DFT results

Formula, Space group, Method, Remark, Result
ordered Sn0.25Ge0.25Si0.5, I-42d, r2SCAN+rVV10, -, cell volume 382.2 Å³; number of atoms in the cell 16
Zn3Y, Pm-3m, SCAN, -, cell volume V 74.78 Å³; number of formula units Z 1; volume per atom 18.69 Å³
RuTi2ScN, I4/mcm, MS0, -, conventional cell volume 287.3 Å³; number of formula units Z 4
W3Mo, Ama2, PET-MAD-S 1.6 (machine-learned potential), -, unit cell volume 257.4 Å³; number of formula units Z 4
C2Si3, Imm2, optB88-vdW, doubtful: it relaxed to a cell whose proportions differ from the given one's by over 8%, unit-cell volume 248.6 Å³; number of formula units Z 4
TlMgLi2, Fm-3m, rev-vdW-DF2, -, unit-cell volume 306.4 Å³; number of formula units Z 4; volume per atom 19.15 Å³
Al2SiO5, Cmcm, DFT-HSE06, -, volume of the unit cell (Z = 4) 293.3 Å³
chalcopyrite ZnSnAs2, I-42d, DFT-HSE06, -, unit cell volume (16 atoms) 407.3 Å³
Al2Cu3Ag, P3m1, DFT-r2SCAN, -, volume of the unit cell 82.51 Å³; number of formula units Z 1
SnCs2I2Cl2, Fmm2, DFT-r2SCAN, -, unit cell volume 1221 Å³; number of atoms in the cell 28; volume per atom 43.62 Å³
InAu2Ba2, C2/c, DFT-r2SCAN, -, volume of the unit cell (20 atoms) 612.8 Å³; volume per atom 30.64 Å³
MgCoAs, Pnma, DFT-PBEsol, -, unit cell volume 171.8 Å³; number of atoms in the cell 12
rock-salt SnSe, Fm-3m, WC, -, volume of the conventional unit cell (8 atoms) 215.9 Å³
C6H10O3, P32, HSE06+D3(BJ), -, cell volume (57 atoms) 488.3 Å³
KCsS, P42/mmc, PET-OMAD-S (machine-learned potential), -, cell volume 231.4 Å³; number of formula units Z 2
Zn2Rh4HfCd, P4/mmm, DFT-PBEsol, -, unit cell volume 117.5 Å³; number of atoms in the cell 8